Formula, Symmetry, Functional, Remark, Result
layered LiRhO2, "R-3m, rhombohedral", r²SCAN, -, vibrational entropy (50 K) 2.4 J/(mol K); vibrational entropy (100 K) 12.4 J/(mol K); vibrational entropy (200 K) 41.2 J/(mol K); vibrational entropy (298 K) 68.4 J/(mol K); vibrational entropy (600 K) 128.8 J/(mol K); vibrational entropy (1000 K) 177.6 J/(mol K)
tetragonal Ba3Mn2O6, "I4/mmm, tetragonal", r2SCAN+U, -, energy above hull 56 meV/atom; states at Fermi level 0.15 per eV per atom; unenhanced Sommerfeld coefficient 4.0 mJ/(mol K²); density 6.05 g/cm³
tetragonal MgGa6, "P4/mmm, tetragonal", r²SCAN, -, energy above hull 103 meV/atom; cohesive energy 2.64 eV/atom; states at Fermi level 0.34 per eV per atom; unenhanced Sommerfeld coefficient 5.67 mJ/(mol K²); density 5.68 g/cm³
orthorhombic Cu2ZnSnSe2S2, "Fmm2, orthorhombic", "r2SCAN, quasi-harmonic to first order, at constant pressure, with the electrons' part, if any", -, heat capacity at constant pressure at 300 K by r2SCAN 188.8 J/(mol K)
amorphous Si0.73Y0.27O0.78N0.72, -, r2SCAN+rVV10, a learned potential made the glass, vibrational entropy at 300 K 1.68 k_B per atom; zero-point energy 96.6 meV/atom
monoclinic SiSeS, "P21/c, monoclinic", "self-consistent phonons (a learned potential corrected by r2SCAN+rVV10, on DFT's structure as the potential relaxed it when warm)", -, "temperature from which it is stable by SCPH in a potential corrected to r2SCAN 0.0 K; anharmonicity σ, without zero-point motion, at 300 K by SCPH in a potential corrected to r2SCAN 0.18; static frequency of the softest mode that doubles the cell at 300 K by SCPH in a potential corrected to r2SCAN 25 cm⁻¹; static frequency of the lowest optical mode at Γ at 300 K by SCPH in a potential corrected to r2SCAN 58 cm⁻¹; lowest static frequency in the superlattice at 300 K by SCPH in a potential corrected to r2SCAN 25 cm⁻¹; vibrational entropy at 300 K by SCPH in a potential corrected to r2SCAN 84.9 J/(mol K)"
Co2MnS4, Fd-3m, r²SCAN, -, vibrational entropy (50 K) 7.0 J/(mol K); vibrational entropy (100 K) 32.9 J/(mol K); vibrational entropy (200 K) 100.8 J/(mol K); vibrational entropy (298 K) 156.8 J/(mol K); vibrational entropy (600 K) 269.5 J/(mol K); vibrational entropy (1000 K) 357.0 J/(mol K)
monoclinic Hf2GeSi, "P21/m, monoclinic", r²SCAN, -, energy above hull 25 meV/atom; cohesive energy 6.07 eV/atom; states at Fermi level 0.23 per eV per atom; unenhanced Sommerfeld coefficient 2.16 mJ/(mol K²); density 10.89 g/cm³; formation energy with spin-orbit coupling -0.756 eV/atom
ScPdSn4, I4/mcm, r²SCAN, -, energy above hull 102 meV/atom; cohesive energy 3.87 eV/atom; states at Fermi level 0.39 per eV per atom; unenhanced Sommerfeld coefficient 5.58 mJ/(mol K²); density 7.43 g/cm³; formation energy with spin-orbit coupling -0.335 eV/atom
AuPd3, I4/mmm, PBEsol+DMFT, -, electronic heat capacity coefficient γ 17.100 mJ/(mol K²)
rhombohedral Y3Fe8Co, "R-3m, rhombohedral", r²SCAN, -, energy above hull 21 meV/atom; cohesive energy 4.57 eV/atom; states at Fermi level 0.46 per eV per atom; unenhanced Sommerfeld coefficient 13.1 mJ/(mol K²); density 6.84 g/cm³
rhombohedral KAmNb6Cl18, "R3, rhombohedral", r2SCAN+rVV10, -, energy above hull 6 meV/atom; cohesive energy 4.41 eV/atom; states at Fermi level 0.45 per eV per atom; unenhanced Sommerfeld coefficient 27.8 mJ/(mol K²); density 3.87 g/cm³; formation energy with spin-orbit coupling -1.805 eV/atom
orthorhombic Y6InAl5, "Immm, orthorhombic", r²SCAN, -, energy above hull 58 meV/atom; cohesive energy 4.21 eV/atom; states at Fermi level 0.34 per eV per atom; unenhanced Sommerfeld coefficient 9.7 mJ/(mol K²); density 4.53 g/cm³
cubic Ni3InN, "Pm-3m, cubic", PBEsol+DMFT, -, electronic heat capacity coefficient γ 3.930 mJ/(mol K²)
tetragonal Nb4Co4Si7, "I4/mmm, tetragonal", r²SCAN, -, energy above hull 0.0 meV/atom; cohesive energy 5.79 eV/atom; states at Fermi level 0.50 per eV per atom; unenhanced Sommerfeld coefficient 17.7 mJ/(mol K²); density 6.92 g/cm³
orthorhombic PbSi5C6, "Pmm2, orthorhombic", r²SCAN, -, lowest optical phonon at the zone centre (negative if imaginary) 113.0 cm⁻¹; mean linear thermal expansion coefficient at 300 K 2.802 10⁻⁶/K; mean Grüneisen parameter at 300 K 0.792; heat capacity at constant pressure at 300 K 175.8 J/(mol K); entropy at 298.15 K 134.0 J/(mol K)